{"compound": "Tm3Sb", "space_group": "P42/n", "method": "r2SCAN", "D_calc [g/cm3]": 9.28, "density of states at the Fermi level [per eV per atom]": 0.78}